Calculated properties

According to r2SCAN, YAl3Ge3 (R-3) has a theoretical bandgap of 0.00 eV.
According to HSE06, Ga3Am(BO3)4 (C2) has a theoretical bandgap of 3.55 eV.